A Vac$_{\mathrm{N}}$ center in cubic Zn$_4$P$_6$ON$_{12}$ in I$\bar{4}$3m (in equilibrium with the phases into which the crystal would decompose) was studied in r2SCAN with HSE06 band edges (remark: further charges may be stable), where its formation energy at the VBM for charge state +1 equals 0.00 eV, its formation energy at the VBM for charge state 0 equals 3.15 eV, its formation energy at the VBM for charge state -1 equals 6.00 eV, its formation energy at the VBM for charge state -2 equals 10.75 eV and its formation energy at the VBM for charge state -3 equals 15.48 eV.

Within r2SCAN+rVV10, Y2TeS2 in Immm is found to have a vibrational free energy at 50 K of 31 meV/atom, a vibrational free energy at 100 K of 26 meV/atom, a vibrational free energy at 200 K of 5 meV/atom, a vibrational free energy at 298 K of -27 meV/atom, a vibrational free energy at 600 K of -166 meV/atom and a vibrational free energy at 1000 K of -411 meV/atom.

Within r2SCAN meta-GGA, triclinic NaGdF$_4$ in P1 is found to have a K$_0$ of 81 GPa.

tetragonal Hf$_5$MoRu$_4$ in P4/mmm was studied in r2SCAN meta-GGA, where its volume equals 17.1 Å³/atom.

CdNp2F11 in Ibam was studied in r2SCAN+U, where its PDOS(E$_F$) of cadmium 4d orbitals per eV per atom of Cd equals 0.012, its PDOS(E$_F$) of neptunium 6d orbitals per eV per atom of Np equals 0.009, its PDOS(E$_F$) of neptunium 5f orbitals per eV per atom of Np equals 2.05 and its PDOS(E$_F$) of fluorine 2p orbitals per eV per atom of F equals 0.071.

Within r2SCAN meta-GGA, tetragonal RbAu$_4$In$_2$ in I4/mcm is found to have a Rb 4p orbital occupancy per atom of 6.0, a barycentre of the filled part of the Rb 4p band referenced to the Fermi energy of -12.10 eV, an Au 5d orbital occupancy per atom of 9.7, a barycentre of the filled part of the Au 5d band referenced to the Fermi energy of -4.59 eV, an In 5s orbital occupancy per atom of 1.4 and a barycentre of the filled part of the In 5s band referenced to the Fermi energy of -5.73 eV.

Within r2SCAN meta-GGA, epsilon-Co in P4$_1$32 is found to have a vibrational free energy at 50 K of 35 meV/atom, a vibrational free energy at 100 K of 32 meV/atom, a vibrational free energy at 200 K of 16 meV/atom, a vibrational free energy at 298 K of -10 meV/atom, a vibrational free energy at 600 K of -134 meV/atom and a vibrational free energy at 1000 K of -356 meV/atom.

orthorhombic Zn$_2$NBr in Pnma was studied in r2SCAN meta-GGA, where its DOS effective mass m$_d$* of the conduction band equals 0.24 mₑ, its electron effective density of states (Nc) at room temperature equals 3e+18 cm^-3, its energy of the next conduction band above the lowest one equals 1.59 eV, its m$_h$* equals 1.4 mₑ, its effective hole mass for density of states calculations equals 3.9 mₑ and its 300 K effective density of valence-band states N$_V$ equals 1.9e+20 cm^-3.

Hf2NiCu3AlGa in P3m1 (at 5 GPa) was studied in DFT (PBEsol), where its electronic DOS in a window of about ±0.4 eV centered on the Fermi energy equals 0.421 states/eV per atom.

Ru3Pd3Al5Sn in Cmm2 (+0.5% biaxial strain in the (001) plane) was studied in r2SCAN meta-GGA, where its electronic DOS in a window of about ±0.4 eV centered on the Fermi energy equals 0.223 states/eV per atom, its energy relative to the unstrained structure equals 0.738 meV/atom and its average in-plane normal stress (+ tensile, − compressive) equals 1.682 GPa.

Within HSE06 hybrid DFT, tetragonal YAu$_2$Ge$_2$ in I4/mmm (at 6 GPa) is found to have an electronic DOS in a window of about ±0.2 eV centered on the Fermi energy of 0.168 states/eV per atom.

The (100) surface of K2CuF4 in Cmce (ending in F over K, from the bulk band edges) was studied in HSE06 hybrid DFT, where its conduction band minimum below the vacuum level equals 1.41 eV.

Within r2SCAN meta-GGA, Mg4AgSn in C2/c is found to have a stiffness matrix element C$_{44}$ of 25.4 GPa, a stiffness matrix element C$_{55}$ of 18.0 GPa, a stiffness matrix element C$_{66}$ of 12.3 GPa, a stiffness matrix element C$_{15}$ of 5.7 GPa, a stiffness matrix element C$_{25}$ of -6.9 GPa and a stiffness matrix element C$_{35}$ of -9.6 GPa.

Within r2SCAN meta-GGA, orthorhombic BaPdAl$_4$ in Pmma is found to have a λ at the reflectance dip of 630 nm and a reflectivity at the bottom of the spectral dip of 53 %.

orthorhombic La$_9$B$_3$C$_6$I$_5$ in Pmmn was studied in r2SCAN meta-GGA, where its heat of formation equals -0.96 eV atom⁻¹.

hexagonal CrCoP in P$\bar{6}$2m was studied in r2SCAN meta-GGA, where its plasma frequency ω$_p$ equals 1.46 eV, its r.m.s. Fermi speed equals 1.18 ×10⁵ m/s, its product of electrical resistivity ρ and carrier mean free path λ equals 31.3 ×10⁻¹⁶ Ω m², its lowest Drude plasma frequency equals 1.43 eV, its maximum plasma frequency equals 1.50 eV and its ρλ product along the best axis equals 27.2 ×10⁻¹⁶ Ω m².

monoclinic CoPuF$_5$ in C2/c was studied in r2SCAN+U, where its heat of formation equals -3.32 eV atom⁻¹.

zinc tetracyanidoborate (ZnB2C8N8) in P-3m1 was studied in r2SCAN+rVV10, where its computed minimum vertical gap between the valence and conduction bands equals 5.91 eV.

Electrons in CaV2O6 in C2/m was studied in HSE06 + SOC, where its Seebeck coefficient at 900 K and a carrier concentration of 1e+18 cm⁻³ equals -862 μV/K, its Seebeck coefficient at 900 K and a carrier concentration of 1e+19 cm⁻³ equals -664 μV/K, its Seebeck coefficient at 900 K and a carrier concentration of 1e+20 cm⁻³ equals -465 μV/K and its Seebeck coefficient at 900 K and a carrier concentration of 1e+21 cm⁻³ equals -266 μV/K.

mattagamite (CoTe$_2$) was studied in r2SCAN meta-GGA, where its average Bader charge of Co equals 0.24 e and its average Bader charge of Te equals -0.12 e.

Within r2SCAN meta-GGA, CaFe2O4-type BaHo$_2$O$_4$ (at 600 K) is found to have an a-axis lattice thermal conductivity of a single 100 nm grain of 1.9 W/m-K, a lattice thermal conductivity along the b axis within a single 100 nm grain of 4.0 W/m-K and a c-axis κ$_{ph}$ within one 100 nm crystallite of 1.8 W/m-K.

tetragonal ZrCuGe$_2$ in P4/nmm was studied in HSE06 hybrid DFT, where its volume equals 16.5 Å³/atom.

Within r2SCAN+rVV10, cubic Ba$_4$SiP$_4$ in P$\bar{4}$3n is found to have a DOS effective mass m$_d$* of the conduction band of 3.3 mₑ, an electron effective density of states (Nc) at room temperature of 1.5e+20 cm^-3, an energy of the next conduction band above the lowest one of 0.00 eV, a m$_h$* of 1.8 mₑ, an effective hole mass for density of states calculations of 5.7 mₑ and a 300 K effective density of valence-band states N$_V$ of 3.4e+20 cm^-3.

βII-Li$_2$FeSiO$_4$ was studied in r2SCAN+U, where its magnetic moment equals 0.00 μB per atom.